Computed values

| compound | symmetry | system | method | remark | result |
|---|---|---|---|---|---|
| intermetallic Sr₃PdAu₂ | Cmmm | - | r²SCAN | - | spectral width of the indefinite-permittivity range 0.00 eV; mean interband ε″ (800–2500 nm) 8.9 |
| intermetallic Ni₂RhGa | P4/mmm | - | r²SCAN | - | CIELAB lightness L* 81; color coordinate a* -3; CIELAB b* (+ yellow, − blue) 1; chroma (C*_ab) 3 |
| barium lutetium uranium oxide Ba₂LuUO₆ | Fm-3m | - | r2SCAN+U | - | electron effective mass m* 4.60 m_0 |
| Sr3Mg2Cu2Sb4 | P-3m1 | - | r2SCAN+rVV10 | - | shear modulus 34.7 GPa; Young's modulus 84.3 GPa; Poisson's ratio 0.21; calculated density 5.09 g/cm³; bulk modulus B 48.3 GPa; elastic anisotropy index Aᵁ 0.15 |
| VB3 | C2/m | dilute Y solute | r²SCAN | - | dilute heat of solution of Y 3.23 eV; solution enthalpy ΔH_sol of Y at the solid solubility limit 6.67 eV; volume change per Y solute atom 13.3 Å3 |
| calcium hafnium oxide Ca₄Hf₃O₁₀ | Cmce | - | r2SCANh | - | formation energy -3.36 eV/atom |
| enargite-type Cu₃PSe₄ | - | As atom occupying a Se lattice site (As_Se) | the study of a defect (r2SCAN, along one configuration coordinate) | - | width of the acceptor-related luminescence band at room temperature 0.14 eV |
| gold gallium telluride Au₂GaTe₃ | Cc | - | r²SCAN | - | formation energy -0.19 eV/atom |
| rubidium potassium hydride RbK₅H₆ | C2/m | - | r²SCAN | - | principal EFG component V_zz at the Rb site 0.25 ×10²¹ V/m²; Rb-site field-gradient asymmetry parameter 0.91; modulus of the rubidium nuclear quadrupole coupling e²Qq/h 0.809 MHz; highest nuclear quadrupole resonance frequency of rubidium 0.458 MHz |
| PbTiO3 | R-3c | - | r²SCAN | has imaginary modes | wavenumber of the most imaginary phonon mode -171 1/cm; phonon cutoff frequency 800 1/cm |
| palladium molybdenum oxide Pd₂MoO₆ | P4₂/mnm | - | r²SCAN | - | spacing between the uppermost valence band and the next one of like spin 0.00 eV |
| intermetallic BaSrCa₄ | F-43m | - | r²SCAN | - | real permittivity ε′ at 633 nm -8.8; dielectric loss factor ε″ at 633 nm wavelength 6.4 |
| strontium aluminum phosphide Sr₃AlP₃ | Pnma | - | r2SCAN+rVV10 shifted to the HSE06 gap | - | calculated absorption onset energy minus bandgap 0.46 eV; energy at which direct absorption first reaches 10 per micrometre 2.81 eV; α at 589 nm (direct transitions only) 1.9 per μm; ideal solar cell efficiency for a 0.5 μm thick absorber with direct absorption only 19.4 % |
| Na4PbO4 | P-1 | - | r²SCAN | - | bulk modulus B_0 50 GPa |
| lithium tin selenide Li₂SnSe₃ | Cc | Se interstitial (Seᵢ), under the most favorable growth conditions for the defect | r2SCAN+rVV10 with HSE06 band edges | - | defect formation enthalpy with the Fermi energy at midgap 1.27 eV |
| NaTlGe2Cl6 | C2/c | - | r2SCAN+rVV10 | - | principal EFG component V_zz at the Na site -0.53 ×10²¹ V/m²; Na-site field-gradient asymmetry parameter 0.39; modulus of the sodium nuclear quadrupole coupling e²Qq/h 1.33 MHz; highest nuclear quadrupole resonance frequency of sodium 0.682 MHz; principal EFG component V_zz at the Tl site 9.88 ×10²¹ V/m²; Tl-site field-gradient asymmetry parameter 0.53 |
| intermetallic Ni₃Ir₇ | C2/m | - | r²SCAN | - | net magnetic moment μ 0.49 Bohr magnetons per atom |
| Cu₅Zn₄Te₃O₁₈ | C2/c | - | r²SCAN | - | electron effective mass m* 18.00 m_0 |
| intermetallic Sc₃Ni₂In | P4/mmm | - | r²SCAN | - | ⟨V_Bader⟩(Sc) 11.6 Å3; ⟨V_Bader⟩(Ni) 21.5 Å3; ⟨V_Bader⟩(In) 29.2 Å3 |
| amorphous Al82Zr18 oxide | - | - | r2SCAN+rVV10 | a learned potential made the glass; this method failed its lab check; its conductivities tend to be low | thermal conductivity (Allen-Feldman, 600 K) 1.67 W/m·K |
| nickel gallium oxide NiGa₂O₄ | R3m | - | r2SCAN+U | - | shortest Ga–O bond length 1.89 Å; shortest Ni–O bond length 1.94 Å |
| intermetallic Ba₄SrInAl₅ | P-6m2 | - | r²SCAN | - | wavelength of the reflectance dip 490 nm; reflectance R(λ_dip) 45 % |
| low quartz (SiO₂) | - | Li interstitial defect adjacent to a C atom occupying an O lattice site (Liᵢ–C_O) | HSE06 | - | defect magnetic moment μ in the q = 0 state 1 μB; defect magnetic moment μ in the q = -1 state 0 μB |
| barium vanadium oxide Ba₃V₄O₁₃ | C2/c | (100) face, terminated by Ba over 2 O, from the bulk band edges | HSE06 | - | E_vac − E_CBM 2.05 eV |
| HgZn4STe4 | Imm2 | (100) surface, 4.3 Å film | HSE06 | - | E_vac − E_CBM 3.04 eV |
| cesium potassium gold antimonide Cs₃K₂AuSb₂ | R-3m | - | HSE06 | - | calculated band-gap energy 1.80 eV |
| SiSeS | C2/m | holes | HSE06 + SOC | - | maximum PF/τ at 300 K 10 ×10¹⁰ W/(m K² s); maximum PF/τ at 600 K 22 ×10¹⁰ W/(m K² s); maximum PF/τ at 900 K 30 ×10¹⁰ W/(m K² s) |
| SnP₂O₇ | P2₁/c | - | HSE06 | - | calculated band-gap energy 6.25 eV |
| ordered Cs₀.₅Rb₀.₅Se | P-62m | - | r2SCAN + SOC | - | spin splitting of the valence band 0.00 meV; spin splitting of the conduction band 0.00 meV |
| intermetallic ScPtZn₃ | P2₁/m | - | r²SCAN | - | average QTAIM charge of Sc 1.63 e; average QTAIM charge of Pt -1.41 e; average QTAIM charge of Zn -0.07 e |
| CsSb(PO₄)₂ | P-3 | N atom occupying an O lattice site (N_O), 6g (0.06, 0.35, 0.37) | r2SCAN with HSE06 band edges | - | unpaired-spin count for q = +1 0.00; unpaired-spin count for q = 0 1; unpaired-spin count for q = -1 0.00 |
| lithium calcium hafnium fluoride Li₂CaHfF₈ | I-4 | at T = 600 K | r²SCAN | - | third-order force as a percentage of the second-order force for classical thermal displacements 26; percentage share of four-phonon interactions in the scattering of heat-conducting phonons 14; percentage contribution of tunneling to thermal conductivity 32 |